When GeTaSe4 (C2/m) is calculated with r2SCAN+rVV10, the interband imaginary permittivity ε″ at 3 eV is 6.9 and the interband imaginary permittivity ε″ at 5 eV is 12.
We ran r2SCAN meta-GGA on Sr2Zn5Sn (Cmcm) and found that its interband imaginary permittivity ε″ at 3 eV is 11 and its interband imaginary permittivity ε″ at 5 eV is 4.4.
We ran r2SCAN meta-GGA on SrAuIn5 (P4/mmm) and found that its interband imaginary permittivity ε″ at 3 eV is 9.8 and its interband imaginary permittivity ε″ at 5 eV is 3.1.
When Ba3Ag3Al8 (Immm) is calculated with r2SCAN meta-GGA, the interband imaginary permittivity ε″ at 3 eV is 13 and the interband imaginary permittivity ε″ at 5 eV is 5.0.
We ran r2SCAN meta-GGA on LiMg2Rh (Fm-3m) and found that its interband imaginary permittivity ε″ at 0.5 eV is 63, its interband imaginary permittivity ε″ at 0.75 eV is 39, its interband imaginary permittivity ε″ at 1 eV is 22, its interband imaginary permittivity ε″ at 1.25 eV is 20, its interband imaginary permittivity ε″ at 1.5 eV is 16 and its interband imaginary permittivity ε″ at 2 eV is 13.
We ran r2SCAN meta-GGA on ZrTaIr6 (P4/mmm) and found that its interband imaginary permittivity ε″ at 3 eV is 30 and its interband imaginary permittivity ε″ at 5 eV is 13.
We ran r2SCAN meta-GGA on Mg4Pd5Sn4 (R3m) and found that its interband imaginary permittivity ε″ at 0.5 eV is 111, its interband imaginary permittivity ε″ at 0.75 eV is 41, its interband imaginary permittivity ε″ at 1 eV is 20, its interband imaginary permittivity ε″ at 1.25 eV is 12, its interband imaginary permittivity ε″ at 1.5 eV is 6.6 and its interband imaginary permittivity ε″ at 2 eV is 3.3.
We ran r2SCAN meta-GGA on NiAuSn2 (P-3m1) and found that its interband imaginary permittivity ε″ at 3 eV is 18 and its interband imaginary permittivity ε″ at 5 eV is 5.1.
When SrIrZn (Imma) is calculated with r2SCAN meta-GGA, the interband imaginary permittivity ε″ at 0.5 eV is 67, the interband imaginary permittivity ε″ at 0.75 eV is 55, the interband imaginary permittivity ε″ at 1 eV is 30, the interband imaginary permittivity ε″ at 1.25 eV is 26, the interband imaginary permittivity ε″ at 1.5 eV is 23 and the interband imaginary permittivity ε″ at 2 eV is 17.
We ran r2SCAN meta-GGA on Ba3Sn11 (Immm) and found that its interband imaginary permittivity ε″ at 3 eV is 14 and its interband imaginary permittivity ε″ at 5 eV is 4.3.
When Y4AsSe3 (Cmmm) is calculated with r2SCAN meta-GGA, the interband imaginary permittivity ε″ at 0.5 eV is 59, the interband imaginary permittivity ε″ at 0.75 eV is 16, the interband imaginary permittivity ε″ at 1 eV is 5.5, the interband imaginary permittivity ε″ at 1.25 eV is 2.8, the interband imaginary permittivity ε″ at 1.5 eV is 2.0 and the interband imaginary permittivity ε″ at 2 eV is 1.4.
We ran r2SCAN meta-GGA on SrPd2SnBi (P4/nmm) and found that its interband imaginary permittivity ε″ at 3 eV is 6.1 and its interband imaginary permittivity ε″ at 5 eV is 6.7.
We ran r2SCAN meta-GGA on Ni2AuAl2 (P4/mbm) and found that its interband imaginary permittivity ε″ at 0.5 eV is 38, its interband imaginary permittivity ε″ at 0.75 eV is 26, its interband imaginary permittivity ε″ at 1 eV is 18, its interband imaginary permittivity ε″ at 1.25 eV is 13, its interband imaginary permittivity ε″ at 1.5 eV is 13 and its interband imaginary permittivity ε″ at 2 eV is 25.
We ran r2SCAN meta-GGA on SrIrPdGe2 (P4/nmm) and found that its interband imaginary permittivity ε″ at 3 eV is 6.2 and its interband imaginary permittivity ε″ at 5 eV is 5.3.
We ran r2SCAN meta-GGA on NbCo2Pd (P4/mmm) and found that its interband imaginary permittivity ε″ at 3 eV is 29 and its interband imaginary permittivity ε″ at 5 eV is 8.4.
When MgPd2Ga (Cmcm) is calculated with r2SCAN meta-GGA, the interband imaginary permittivity ε″ at 0.5 eV is 60, the interband imaginary permittivity ε″ at 0.75 eV is 20, the interband imaginary permittivity ε″ at 1 eV is 8.7, the interband imaginary permittivity ε″ at 1.25 eV is 4.8, the interband imaginary permittivity ε″ at 1.5 eV is 3.3 and the interband imaginary permittivity ε″ at 2 eV is 4.1.